DFT results

1. La3HfP5 (space group P63/mcm): r2SCAN shear modulus 46.1 GPa, Young's modulus 116 GPa, Poisson ratio 0.26, density 6.19 g/cm³, hydrostatic bulk modulus 79.3 GPa, universal anisotropy index 0.05
2. rhombohedral CaGeF6 (space group R-3): HSE06+BSE binding energy of the lowest direct exciton 3.083 eV, energy of the lowest bright exciton 6.506 eV, refractive index at 589 nm with excitons 1.484